Calculated properties

We ran r2SCAN+rVV10 on Cs3Sb2Br6Cl3 [P-3m1] and found that its number of 5p electrons per cesium atom in filled states is 6.0, its normalized first moment of the occupied Cs 5p projected density of states about the VBM is -7.73 eV, its number of 5s electrons per antimony atom in filled states is 1.9, its normalized first moment of the occupied Sb 5s projected density of states about the VBM is -7.85 eV, its number of 5p electrons per antimony atom in filled states is 2.1 and its number of 4p electrons per bromine atom in filled states is 5.4.
When Sc2NiP [P21/m] is calculated with r2SCAN, the Ni–P nearest-neighbor distance is 2.32 Å and the Sc–Ni nearest-neighbor distance is 2.65 Å.
We ran r2SCAN on Fe6CoRh5 [Immm] and found that its average volume per atom is 13.1 Å³ per atom.
We ran r2SCAN on Ba3Sc2O5S [P4/mmm] (at 300 kelvin) and found that its lattice thermal conductivity (κl) along [100] is 4.3 W/m·K, its b-direction phonon thermal conductivity kph is 4.3 W/m·K and its lattice thermal conductivity along [001] is 1.7 W/m·K.
When K3Sc(IO3)6 [P-1] is calculated with r2SCAN, the number of 2p electrons per oxygen atom in filled states is 5.0 and the normalized first moment of the occupied O 2p projected density of states about the VBM is -2.20 eV.
We ran r2SCAN on GaAl [P-1] and found that its number of 4s electrons per gallium atom in filled states is 1.2, its band center ε_4s − EF of occupied Ga states is -5.56 eV, its number of 4p electrons per gallium atom in filled states is 2.0, its band center ε_4p − EF of occupied Ga states is -4.52 eV, its number of 3p electrons per aluminum atom in filled states is 1.9 and its band center ε_3p − EF of occupied Al states is -4.84 eV.
When PdPt8In2 [Immm] is calculated with r2SCAN, the average volume per atom is 16.7 Å³ per atom.
When SbAl4PAs4 [Imm2] (at p = 8 GPa) is calculated with r2SCAN, the average volume per atom is 22.0 Å³ per atom.
We ran RPBE on a (20-1)-oriented surface of Zr2FeSi2 [C2/m] and found that its DFT (RPBE) adsorption energy for H* is -0.42 eV, its RPBE Ead(OH) is -1.48 eV and its DFT-RPBE adsorption energy of atomic hydrogen minus that of OH is 1.06 eV.
When K2Lu(CO3)(PO4) [P2_1/m] is calculated with HSE06, the calculated minimum direct band gap is 6.30 eV and the bandgap calculated with spin–orbit coupling (SOC) is 6.21 eV.
We ran r2SCAN+rVV10 on caesium astatide (CsAt) [Pm-3m] and found that its energy separation between the two highest valence bands is 0.72 eV.
When La3Sc [Pm-3m] is calculated with r2SCAN, the bulk modulus B0 is 30 GPa.
When BaNiPdAs2 [I-4m2] is calculated with r2SCAN, the 5d-projected local density of states at the Fermi level per eV per barium atom is 0.54, the 3d-projected local density of states at the Fermi level per eV per nickel atom is 1.00, the 4d-projected local density of states at the Fermi level per eV per palladium atom is 0.42, the 4s-projected local density of states at the Fermi level per eV per arsenic atom is 0.031 and the 4p-projected local density of states at the Fermi level per eV per arsenic atom is 0.62.
We ran r2SCAN with spin–orbit coupling on HfV2Ni9 [P4/mmm] and found that its magnetic anisotropy constant K is 0.099 MJ/m³ and its magnetocrystalline anisotropy (MCA) is 0.043 meV per magnetic atom.
We ran r2SCAN on Al7S10 [R32] and found that its bulk modulus B0 is 26 GPa.
When an Ir(001)/LaScO3(001) stack is calculated with r2SCAN+rVV10 (remark: this method failed a lab check: a work of adhesion's change between two substrates), the ideal work of separation (W_sep) is 2.23 J/m2, the work of adhesion (limited to the metal's work of cohesion) is 2.23 J/m2 and the equilibrium contact angle is 112 deg.